Simulation summary

TiPtZn (P3̄m1)
functional: r2SCAN
interband ε2 (0.5 eV): 64
interband ε2 (0.75 eV): 72
interband ε2 (1 eV): 49
interband ε2 (1.25 eV): 33
interband ε2 (1.5 eV): 32
interband ε2 (2 eV): 24

LaMg₃Cu (P2₁/m)
functional: r2SCAN
interband ε2 (3 eV): 8.0
interband ε2 (5 eV): 3.5

CuPd2S4 (Cmmm)
functional: r2SCAN
interband ε2 (3 eV): 8.3
interband ε2 (5 eV): 3.5

Sr₂Ga₂Al (C2/m)
functional: r2SCAN
interband ε2 (0.5 eV): 33
interband ε2 (0.75 eV): 30
interband ε2 (1 eV): 24
interband ε2 (1.25 eV): 18
interband ε2 (1.5 eV): 19
interband ε2 (2 eV): 13

La₂MgSn₂ (P4/mbm)
functional: r2SCAN
interband ε2 (0.5 eV): 19
interband ε2 (0.75 eV): 18
interband ε2 (1 eV): 15
interband ε2 (1.25 eV): 18
interband ε2 (1.5 eV): 19
interband ε2 (2 eV): 21

ordered TiIrCuGa₀.₅Al₀.₅ (P4̄m2)
functional: r2SCAN
interband ε2 (0.5 eV): 23
interband ε2 (0.75 eV): 11
interband ε2 (1 eV): 9.1
interband ε2 (1.25 eV): 8.9
interband ε2 (1.5 eV): 17
interband ε2 (2 eV): 23

PbTa₃S₆ (P6₃/mcm)
functional: r2SCAN
interband ε2 (0.5 eV): 5.6
interband ε2 (0.75 eV): 0.63
interband ε2 (1 eV): 0.00
interband ε2 (1.25 eV): 0.18
interband ε2 (1.5 eV): 2.4
interband ε2 (2 eV): 8.4

Zr₅CdPb₃ (P6₃/mcm)
functional: r2SCAN
interband ε2 (0.5 eV): 51
interband ε2 (0.75 eV): 25
interband ε2 (1 eV): 24
interband ε2 (1.25 eV): 24
interband ε2 (1.5 eV): 19
interband ε2 (2 eV): 18